Within HSE06 + SOC, electrons in Ge3Te2Se (P-3m1) is found to have a 900 K Seebeck coefficient when doped to 1e+19 carriers per cubic centimeter of -221 uV/K, a 900 K Seebeck coefficient when doped to 1e+20 carriers per cubic centimeter of -343 uV/K and a 900 K Seebeck coefficient when doped to 1e+21 carriers per cubic centimeter of -185 uV/K.